Calculated properties

When tetragonal TiMnGa₂ (P4/mmm) is calculated with DFT-r2SCAN, the field gradient Vzz (Ti) is 2.32 ×10²¹ V/m², the field gradient's asymmetry (Ti) is 0.00, the quadrupole coupling size (Ti) is 13.9 MHz, the highest NQR line (Ti) is 2.97 MHz, the field gradient Vzz (Mn) is 3.09 ×10²¹ V/m² and the field gradient's asymmetry (Mn) is 0.00.